Simulation summary

## C₂₀H₂₄Cl₂N₈Ru (I4, no. 79)
r²SCAN+rVV10 results
electron density-of-states effective mass: 10 mₑ
CB effective density of states at room temperature: 8.4e+20 per cm³
energy separation between the two lowest conduction bands: 0.01 eV
hole effective mass m_h*: 29 mₑ
hole density-of-states effective mass: 20 mₑ
valence-band effective DOS at room temperature: 2.3e+21 per cm³

## Na6Co(SO4)4·4H2O (P-1)
r²SCAN+U results
electron density-of-states effective mass: 16 mₑ
CB effective density of states at room temperature: 1.5e+21 per cm³
energy offset of the next same-spin conduction band: 0.98 eV
ΔE from CBM to opposite-spin CBM: 1.47 eV
hole density-of-states effective mass: 20 mₑ
valence-band effective DOS at room temperature: 2.2e+21 per cm³

## C2H6N2O (P212121)
r²SCAN+rVV10 results
electron density-of-states effective mass: 1.3 mₑ
CB effective density of states at room temperature: 3.5e+19 per cm³
energy separation between the two lowest conduction bands: 0.31 eV
hole effective mass m_h*: 5.3 mₑ
hole density-of-states effective mass: 7.7 mₑ
valence-band effective DOS at room temperature: 5.3e+20 per cm³

## chalcopyrite ZnGeN₂
r2SCAN meta-GGA results
electron density-of-states effective mass: 0.19 mₑ
CB effective density of states at room temperature: 2.1e+18 per cm³
energy separation between the two lowest conduction bands: 1.55 eV
hole effective mass m_h*: 0.86 mₑ
hole density-of-states effective mass: 0.94 mₑ
valence-band effective DOS at room temperature: 2.3e+19 per cm³

## DyH2I (R-3m)
r²SCAN+rVV10 results
electron density-of-states effective mass: 4.3 mₑ
CB effective density of states at room temperature: 2.2e+20 per cm³
energy separation between the two lowest conduction bands: 0.56 eV
hole effective mass m_h*: 0.44 mₑ
hole density-of-states effective mass: 0.64 mₑ
valence-band effective DOS at room temperature: 1.3e+19 per cm³

## MgIn₂S₄ (R3̄m, no. 166)
r²SCAN+rVV10 results
electron density-of-states effective mass: 0.21 mₑ
CB effective density of states at room temperature: 2.4e+18 per cm³
energy separation between the two lowest conduction bands: 0.84 eV
hole effective mass m_h*: 3.1 mₑ
hole density-of-states effective mass: 8.4 mₑ
valence-band effective DOS at room temperature: 6.1e+20 per cm³

## AgCuIn₂S₄ (I4̄2m, no. 121)
r2SCAN meta-GGA results
electron density-of-states effective mass: 0.094 mₑ
CB effective density of states at room temperature: 7.3e+17 per cm³
energy separation between the two lowest conduction bands: 2.05 eV
hole effective mass m_h*: 0.89 mₑ
hole density-of-states effective mass: 1.7 mₑ
valence-band effective DOS at room temperature: 5.7e+19 per cm³

## TlH₂F₃ (C2/c, no. 15)
r2SCAN meta-GGA results
electron density-of-states effective mass: 2.2 mₑ
CB effective density of states at room temperature: 7.9e+19 per cm³
energy separation between the two lowest conduction bands: 0.39 eV
hole effective mass m_h*: 1.7 mₑ
hole density-of-states effective mass: 4.9 mₑ
valence-band effective DOS at room temperature: 2.7e+20 per cm³

## NaCdF₃ (R3c, no. 161)
r2SCAN meta-GGA results
electron density-of-states effective mass: 0.52 mₑ
CB effective density of states at room temperature: 9.3e+18 per cm³
energy separation between the two lowest conduction bands: 4.37 eV
hole effective mass m_h*: 2.4 mₑ
hole density-of-states effective mass: 11 mₑ
valence-band effective DOS at room temperature: 9.2e+20 per cm³

## MnSn₂Se₃ (Pnma, no. 62)
r²SCAN+rVV10 results
electron density-of-states effective mass: 0.34 mₑ
CB effective density of states at room temperature: 5e+18 per cm³
energy offset of the next same-spin conduction band: 0.05 eV
hole effective mass m_h*: 0.26 mₑ
hole density-of-states effective mass: 0.40 mₑ
valence-band effective DOS at room temperature: 6.4e+18 per cm³

## CsI3 (Pnma)
r²SCAN+rVV10 results
electron density-of-states effective mass: 6.6 mₑ
CB effective density of states at room temperature: 4.3e+20 per cm³
energy separation between the two lowest conduction bands: 0.00 eV
hole effective mass m_h*: 3.1 mₑ
hole density-of-states effective mass: 4.9 mₑ
valence-band effective DOS at room temperature: 2.8e+20 per cm³

## C₁₆H₁₇NO₃S (P1̄, no. 2)
r²SCAN+rVV10 results
electron density-of-states effective mass: 10 mₑ
CB effective density of states at room temperature: 8e+20 per cm³
energy separation between the two lowest conduction bands: 0.00 eV
hole effective mass m_h*: 28 mₑ
hole density-of-states effective mass: 12 mₑ
valence-band effective DOS at room temperature: 1e+21 per cm³

## Tl₂CaMnBr₆ (R3̄, no. 148)
r²SCAN+U+rVV10 results
electron density-of-states effective mass: 0.75 mₑ
CB effective density of states at room temperature: 1.6e+19 per cm³
energy offset of the next same-spin conduction band: 0.23 eV
hole effective mass m_h*: 2.7 mₑ
hole density-of-states effective mass: 6.3 mₑ
valence-band effective DOS at room temperature: 4e+20 per cm³

## Bi₄Te₂O₉Br₂ (P4mm, no. 99)
r²SCAN+rVV10 results
electron density-of-states effective mass: 0.32 mₑ
CB effective density of states at room temperature: 4.5e+18 per cm³
energy separation between the two lowest conduction bands: 1.28 eV
hole effective mass m_h*: 1.4 mₑ
hole density-of-states effective mass: 1.4 mₑ
valence-band effective DOS at room temperature: 4.3e+19 per cm³

## Rb₇Cu₃O₈ (P1, no. 1)
r2SCAN meta-GGA results
electron density-of-states effective mass: 13 mₑ
CB effective density of states at room temperature: 1.2e+21 per cm³
energy separation between the two lowest conduction bands: 0.09 eV
hole effective mass m_h*: 33 mₑ
hole density-of-states effective mass: 20 mₑ
valence-band effective DOS at room temperature: 2.2e+21 per cm³

## Fr2Se3 (Cmc21)
r²SCAN+rVV10 results
electron density-of-states effective mass: 0.73 mₑ
CB effective density of states at room temperature: 1.6e+19 per cm³
energy separation between the two lowest conduction bands: 1.15 eV
hole effective mass m_h*: 4.1 mₑ
hole density-of-states effective mass: 5.5 mₑ
valence-band effective DOS at room temperature: 3.2e+20 per cm³

## C₃₅H₂₇N₃O₂ (C2, no. 5)
r²SCAN+rVV10 results
electron density-of-states effective mass: 9.3 mₑ
CB effective density of states at room temperature: 7.1e+20 per cm³
energy separation between the two lowest conduction bands: 0.10 eV
hole effective mass m_h*: 6.9 mₑ
hole density-of-states effective mass: 5.9 mₑ
valence-band effective DOS at room temperature: 3.6e+20 per cm³

## CaBi2InO6 (R3)
r2SCAN meta-GGA results
electron density-of-states effective mass: 2.3 mₑ
CB effective density of states at room temperature: 8.6e+19 per cm³
energy offset of the next same-spin conduction band: 3.21 eV
ΔE from CBM to opposite-spin CBM: 3.09 eV
hole effective mass m_h*: 3.7 mₑ
hole density-of-states effective mass: 2.7 mₑ

## K2NiF4-type Ca₂SiO₄
r2SCAN meta-GGA results
electron density-of-states effective mass: 0.63 mₑ
CB effective density of states at room temperature: 1.3e+19 per cm³
energy separation between the two lowest conduction bands: 1.48 eV
hole effective mass m_h*: 1.2 mₑ
hole density-of-states effective mass: 3.6 mₑ
valence-band effective DOS at room temperature: 1.7e+20 per cm³

## HfI₂Cl₂ (P2/c, no. 13)
r²SCAN+rVV10 results
electron density-of-states effective mass: 4.2 mₑ
CB effective density of states at room temperature: 2.1e+20 per cm³
energy separation between the two lowest conduction bands: 0.00 eV
hole effective mass m_h*: 2.0 mₑ
hole density-of-states effective mass: 8.3 mₑ
valence-band effective DOS at room temperature: 6e+20 per cm³

## C16H8Cl2Cu2N4O2 (P-1)
r²SCAN+rVV10 results
electron density-of-states effective mass: 5.7 mₑ
CB effective density of states at room temperature: 3.5e+20 per cm³
energy separation between the two lowest conduction bands: 1.28 eV
hole effective mass m_h*: 11 mₑ
hole density-of-states effective mass: 8.5 mₑ
valence-band effective DOS at room temperature: 6.2e+20 per cm³

## RbNaZnBr₄ (P2₁/m, no. 11)
r²SCAN+rVV10 results
electron density-of-states effective mass: 0.36 mₑ
CB effective density of states at room temperature: 5.5e+18 per cm³
energy separation between the two lowest conduction bands: 1.13 eV
hole effective mass m_h*: 1.5 mₑ
hole density-of-states effective mass: 3.1 mₑ
valence-band effective DOS at room temperature: 1.3e+20 per cm³

## K₂BiPuS₄ (P2/m, no. 10)
r²SCAN+rVV10 results
electron density-of-states effective mass: 11 mₑ
CB effective density of states at room temperature: 8.8e+20 per cm³
energy offset of the next same-spin conduction band: 0.04 eV
hole density-of-states effective mass: 30 mₑ
valence-band effective DOS at room temperature: 4e+21 per cm³
ΔE to next VB (same spin): 0.02 eV

## C₁₀H₁₈AuClCuN₄O₄ (C222₁, no. 20)
r²SCAN+rVV10 results
electron density-of-states effective mass: 21 mₑ
CB effective density of states at room temperature: 2.4e+21 per cm³
energy offset of the next same-spin conduction band: 1.60 eV
hole density-of-states effective mass: 21 mₑ
valence-band effective DOS at room temperature: 2.4e+21 per cm³
ΔE to next VB (same spin): 0.41 eV

## Li2Cd(CO3)2 (R-3)
r²SCAN+rVV10 results
electron density-of-states effective mass: 0.63 mₑ
CB effective density of states at room temperature: 1.2e+19 per cm³
energy separation between the two lowest conduction bands: 1.55 eV
hole effective mass m_h*: 2.8 mₑ
hole density-of-states effective mass: 10 mₑ
valence-band effective DOS at room temperature: 8.2e+20 per cm³

## TlBi₂NiO₆ (R3, no. 146)
r²SCAN+U results
electron density-of-states effective mass: 1.3 mₑ
CB effective density of states at room temperature: 3.6e+19 per cm³
energy offset of the next same-spin conduction band: 2.03 eV
ΔE from CBM to opposite-spin CBM: 1.89 eV
hole effective mass m_h*: 4.9 mₑ
hole density-of-states effective mass: 9.5 mₑ

## Rb₆AmO₆ (R3̄, no. 148)
r2SCAN meta-GGA results
electron density-of-states effective mass: 10 mₑ
CB effective density of states at room temperature: 8e+20 per cm³
energy offset of the next same-spin conduction band: 0.73 eV
ΔE from CBM to opposite-spin CBM: 1.36 eV
hole effective mass m_h*: 10 mₑ
hole density-of-states effective mass: 8.7 mₑ

## K3TeF (Pm-3m)
r²SCAN+rVV10 results
electron density-of-states effective mass: 0.30 mₑ
CB effective density of states at room temperature: 4e+18 per cm³
energy separation between the two lowest conduction bands: 0.57 eV
hole effective mass m_h*: 1.3 mₑ
hole density-of-states effective mass: 3.5 mₑ
valence-band effective DOS at room temperature: 1.6e+20 per cm³

## Ce4WO10 (I4/m)
r²SCAN+U results
electron density-of-states effective mass: 23 mₑ
CB effective density of states at room temperature: 2.9e+21 per cm³
energy offset of the next same-spin conduction band: 0.00 eV
ΔE from CBM to opposite-spin CBM: 0.03 eV
hole effective mass m_h*: 6.7 mₑ
hole density-of-states effective mass: 6.6 mₑ

## reznitskyite (CaMgVO₄F)
r2SCAN meta-GGA results
electron density-of-states effective mass: 6.0 mₑ
CB effective density of states at room temperature: 3.7e+20 per cm³
energy separation between the two lowest conduction bands: 0.04 eV
hole effective mass m_h*: 5.1 mₑ
hole density-of-states effective mass: 8.1 mₑ
valence-band effective DOS at room temperature: 5.8e+20 per cm³

## LiTl₂TaS₄ (C2, no. 5)
r²SCAN+rVV10 results
electron density-of-states effective mass: 1.8 mₑ
CB effective density of states at room temperature: 5.9e+19 per cm³
energy separation between the two lowest conduction bands: 0.33 eV
hole effective mass m_h*: 0.81 mₑ
hole density-of-states effective mass: 0.85 mₑ
valence-band effective DOS at room temperature: 2e+19 per cm³

## K₄SrBr₆ (R3̄c, no. 167)
r²SCAN+rVV10 results
electron density-of-states effective mass: 0.38 mₑ
CB effective density of states at room temperature: 5.8e+18 per cm³
energy separation between the two lowest conduction bands: 1.19 eV
hole effective mass m_h*: 7.2 mₑ
hole density-of-states effective mass: 15 mₑ
valence-band effective DOS at room temperature: 1.4e+21 per cm³